Calculations on tetragonal lanthanum europium aluminum oxide (LaEuAlO₄) (space group I4mm) with r2SCAN yield a density of 7.22 g/cm3, an energy above the convex hull of competing phases of 7 meV atom⁻¹ and a cohesive energy (E_coh) of 6.45 eV per atom. Calculations on alpha-Ti with r2SCAN yield a density of 4.592 g/cm3, a mean NN distance of 2.872 angstrom, a lattice parameter a of 2.937 angstrom, a unit cell dimension c of 4.635 angstrom and a mean distance between the titanium site and the 12 closest atoms of 2.904 angstrom. In the lab, it shows a density of 4.51 g/cm³ (α, hexagonal close-packed, 298 K) and a = 2.95, c = 4.68 Å (hcp, 298 K). With r2SCAN+U, we obtain for monoclinic zinc iron scandium oxide (Zn₂FeScO₅) (space group Pm) a density of 4.96 g/cm3 and an energy above the convex hull of competing phases of 13 meV atom⁻¹. Calculations on monoclinic gadolinium ruthenium oxide (Gd₅Ru₂O₁₂) (space group C2/m) with r2SCAN yield a density of 7.59 g/cm3, an energy above the convex hull of competing phases of -27 meV atom⁻¹ and a cohesive energy (E_coh) of 6.44 eV per atom. Calculations on tetragonal vanadium copper silicide (VCuSi₂) (space group I4̄m2) with r2SCAN yield a density of 5.79 g/cm3, an energy above the convex hull of competing phases of 158 meV atom⁻¹, a cohesive energy (E_coh) of 4.67 eV per atom and a N(EF) of 0.29 per eV per atom. Calculations on glassy Fe₆₉Mo₇P₂₄ (at.%) with r2SCAN (remark: a learned potential made the glass) yield a density of 7.24 g/cm3. With r2SCAN+rVV10, we obtain for trigonal YAl₂(BO₃)₂(OH)₃ (space group P3) a density of 3.63 g/cm3, an energy above the convex hull of competing phases of 83 meV atom⁻¹ and a cohesive energy (E_coh) of 5.97 eV per atom. Calculations on monoclinic C₄H₁₂AgNSe₅ (space group Cc) with r2SCAN+rVV10 yield a density of 3.08 g/cm3. Calculations on orthorhombic tantalum tungsten nitride (TaW₂N₅) (space group Pca2₁) with r2SCAN yield a density of 11.48 g/cm3, an energy above the convex hull of competing phases of 73 meV atom⁻¹ and a cohesive energy (E_coh) of 6.68 eV per atom. With r2SCAN, we obtain for orthorhombic Mg₄La₂AuAg intermetallic (space group Amm2) (Amm2 order with 44% unlike pairs) a density of 5.665 g/cm3, a mean NN distance of 2.859 angstrom, a lattice parameter a of 8.149 angstrom, a lattice constant b of 13.88 angstrom and a unit cell dimension c of 10.57 angstrom. With r2SCAN, we obtain for monoclinic Mn₂Si₅N₈ (space group P2₁) a density of 3.41 g/cm3, an energy above the convex hull of competing phases of 139 meV atom⁻¹ and a cohesive energy (E_coh) of 5.56 eV per atom. With r2SCAN, we obtain for orthorhombic zinc aluminum oxide (Zn₂Al₂O₅) (space group Pmc2₁) a density of 4.85 g/cm3, an energy above the convex hull of competing phases of 79 meV atom⁻¹ and a cohesive energy (E_coh) of 5.24 eV per atom. With r2SCAN+rVV10, we obtain for Al₂O₃–BaO–HfO₂ glass (52.7 mol% Al₂O₃, 26 mol% BaO, 21.4 mol% HfO₂) (remark: a learned potential made the glass) a density of 4.47 g/cm3. Calculations on rock-salt MgS with r2SCAN+rVV10 yield a density of 2.68 g/cm3, an energy above the convex hull of competing phases of -846 meV atom⁻¹ and a cohesive energy (E_coh) of 4.15 eV per atom. When it is measured, the density is 2.68 g/cm³ (cubic, theoretical density) and the cohesive energy is 739 kJ/mol (heats of formation). With r2SCAN, we obtain for Ho4Ni3Zn (space group Pmm2) a density of 9.35 g/cm3, an energy above the convex hull of competing phases of 11 meV atom⁻¹ and a N(EF) of 0.60 per eV per atom. With r2SCAN, we obtain for rhombohedral NaAtF₆ (space group R3̄) a density of 4.38 g/cm3. Calculations on cubic ruthenium niobium silicide (Ru₂NbSi) (space group Fm3̄m) with r2SCAN yield a density of 9.44 g/cm3, an energy above the convex hull of competing phases of 86 meV atom⁻¹, a cohesive energy (E_coh) of 6.42 eV per atom and a N(EF) of 0.67 per eV per atom. With r2SCAN, we obtain for Pd6PtAu2Hg9 (space group Cmmm) a density of 15.60 g/cm3, an energy above the convex hull of competing phases of 72 meV atom⁻¹, a cohesive energy (E_coh) of 2.42 eV per atom and a N(EF) of 0.29 per eV per atom. Calculations on rhombohedral aluminum titanium oxide (AlTiO₃) (space group R32) with r2SCAN yield a density of 4.29 g/cm3, an energy above the convex hull of competing phases of 77 meV atom⁻¹ and a cohesive energy (E_coh) of 6.52 eV per atom. With r2SCAN+rVV10, we obtain for In₂O₃–SiO₂–Ga₂O₃–WO₃ glass (47.7 mol% In₂O₃, 32.8 mol% SiO₂, 8.6 mol% Ga₂O₃, 10.9 mol% WO₃) (remark: a learned potential made the glass) a density of 5.95 g/cm3. With r2SCAN, we obtain for Gd2Ti2O7 (space group Fd-3m) a density of 6.58 g/cm3, an energy above the convex hull of competing phases of -7 meV atom⁻¹ and a cohesive energy (E_coh) of 6.98 eV per atom. When Gd2Ti2O7 (Fd-3m) is measured, the density is 6660 kg/m³. Calculations on trigonal copper aluminum silicide (Cu₄AlSi) (space group P3m1) with r2SCAN yield a density of 7.10 g/cm3, an energy above the convex hull of competing phases of 96 meV atom⁻¹, a cohesive energy (E_coh) of 4.03 eV per atom and a N(EF) of 0.17 per eV per atom. Calculations on cubic NaPF₆ (space group Fm3̄m) with r2SCAN+rVV10 yield a density of 2.44 g/cm3, an energy above the convex hull of competing phases of 19 meV atom⁻¹ and a cohesive energy (E_coh) of 4.22 eV per atom. Experimentally, it has a density of 2.369 g/cm³ (298 K). With r2SCAN, we obtain for monoclinic Pd₂Ge₂TeSe (space group P2₁) a density of 7.824 g/cm3, a mean NN distance of 2.531 angstrom, a lattice parameter a of 6.208 angstrom, a lattice constant b of 6.218 angstrom, a unit cell dimension c of 6.210 angstrom and a β angle of the conventional unit cell of 90.76 deg.